First-principles data

orthorhombic WS4 (#47) by r2SCAN+rVV10 -> atomic volume 30.5 Å³/atom
ε-ZrH2 (I4/mmm) by GGA-PBEsol -> ab-plane electron-phonon resistivity at 300 K 13.00 μΩ·cm, c-axis electron-phonon resistivity at 300 K 12.37 μΩ·cm, EPC constant λ 0.186, mean free path of electrons at 300 K 16.32 nm
cubic Ti3InGe (#221) by PET-OMAD-S (machine-learned potential) -> min. optical phonon freq. at Γ (imag. as negative) -91.35 cm⁻¹
BP, doped with 10^18.5 cm⁻³ Be, grown at 1100 °C with anion share 0.3 by VASP (PBEsol) -> log₁₀(p/cm⁻³) 18.28, log10(compensating charge concentration [cm^-3]) 12.01, dopant supersaturation -0.525 eV
orthorhombic MgIn2Te3 (#71) by linear response in PBEsol -> electron-phonon coupling constant 0.44
1T-SnS2, (0001)-plane biaxial strain: -0.5% by PBEsol on HSE06 bands + SOC -> mean mobility of electrons over crystal directions at 300 K 73.29 cm2/V·s, mean μe in the strained plane at 300 K 79.20 cm2/V·s, cross-plane electron mobility (normal to the strained plane, 300 K) 61.45 cm2/V·s, p-type carrier mobility at 300 K (orientational average) 13.58 cm2/V·s, mean in-plane hole mobility at 300 K (plane of strain) 5.859 cm2/V·s, hole mobility μh normal to the plane of strain at 300 K 29.03 cm2/V·s [lab value: unstrained SnS2 (P-3m1): electron mobility = 50 cm²/(V s) (single crystal)]
hexagonal AlHfC2 (#187) by GGA-PBEsol (remark: without LO-TO splitting) -> top zone-centre optical mode 659 cm⁻¹
trigonal LiGa2Te4 (#164) by r²SCAN -> magnetization M 0.00 μB per atom
layered LiRhO2 (R-3m) by GGA-PBEsol -> static relative permittivity 22.9
NaCl by GGA-PBEsol (remark: doubtful) -> mean phonon thermal conductivity κph at a temperature of 300 K 5.221 W/(m K), κl,avg (300 K, no isotope scattering) 5.321 W/(m K) [lab value: thermal conductivity = 6.5 W/(m K) (halite, 298 K)]
K2PbO3 (Cmc21) by HSE -> optical permittivity ε_opt 3.17, frequency of the lowest Γ-point optical mode 75 cm⁻¹, max. Gamma-point phonon frequency (incl. LO/TO splitting) 633 cm⁻¹
monoclinic AgSnP2Se6 (#5) by optB86b-vdW -> exfoliation energy normalised by in-plane area 21.1 meV Å⁻², IP of the freestanding monolayer 5.23 eV, areal magnetization of an isolated monolayer 0 μB per nm², calculated band gap increase from bulk to freestanding monolayer 0.00 eV, ΔE_vac across an isolated layer 0.00 eV